MnK3O3 [P2_1/c, monoclinic] (element: Mn) was studied in PBEsol+U+V (U and V by linear response), where its maximum local magnetic moment (PBEsol+U+V) equals 3.11 μB.
Within PBEsol+U+V (U and V by linear response), Fe9(OH)27·5H2O [P1] (element: Fe) is found to have a maximum local magnetic moment (PBEsol+U+V) of 3.98 μB.